{"compound": "Mg5VO6", "space_group": "C2/m", "method": "r²SCAN+U", "entropy of lattice vibrations at 50 K [J/(mol K)]": 2, "entropy of lattice vibrations at 100 K [J/(mol K)]": 18, "entropy of lattice vibrations at 200 K [J/(mol K)]": 91, "entropy of lattice vibrations at 298 K [J/(mol K)]": 168, "entropy of lattice vibrations at 600 K [J/(mol K)]": 347, "entropy of lattice vibrations at 1000 K [J/(mol K)]": 492}